Simulation summary

Crystal, Symmetry, Method, Unit cell volume (4 atoms) [Å³]
L12 PtNi3, Pm-3m, PBEsol, 46.63